Computed values

Fe2Co2Ge in R-3m, (10-11) surface, ending in half a plane of Ge over Fe
functional: DFT (r2SCAN)
directionally averaged tensile surface stress: 2.8 N/m

ordered AgCd0.5Zn1.5GaS4 in P1
functional: DFT (r2SCAN)
maximum longitudinal piezoelectric stress coefficient: 0.27 C/m²
piezoelectric coefficient d33 maximized over crystal orientation: 3.9 pC/N
largest shear piezoelectric strain coefficient: 7.3 pC/N
hydrostatic d coefficient magnitude: 0.7 pC/N
longitudinal g_max: 48.5 mV m/N
max. thickness-mode k²: 0.7 %

CaGaAl in C2/m
functional: DFT (r2SCAN)
minimum gallium–aluminum bond distance d_min: 2.64 Å
minimum calcium–gallium bond distance d_min: 3.09 Å

V4ZnC2As in P-6m2
functional: hybrid DFT (HSE06)
atomic volume: 11.7 Å³ per atom

Lu(OH)2Cl in Pnma
functional: r2SCAN+rVV10 and r2SCAN
electron–LO-phonon coupling constant αe: 3.29
binding energy of the electron polaron: 161 meV
m*_pol (electron): 2.0 m_e
αh: 4.60
hole polaron binding energy: 232 meV
average LO phonon energy: 47 meV

AgHg2BS4 in Pmn21, (100) facet, S-terminated, with Hg beneath, from the bulk band edges
functional: hybrid DFT (HSE06)
surface EA: 4.68 eV

Bi3CuS5 in C2/m, electrons in the conduction band
functional: HSE06 + spin-orbit coupling
peak thermoelectric power factor per relaxation time at 300 K: 5.1 ×10¹⁰ W/(m K² s)
peak thermoelectric power factor per relaxation time at 600 K: 8.9 ×10¹⁰ W/(m K² s)
peak thermoelectric power factor per relaxation time at 900 K: 12 ×10¹⁰ W/(m K² s)

Hg2InAlCl4 in Cm
functional: LMBJ
orientationally averaged effective hole mass (harmonic average): 0.181 m_e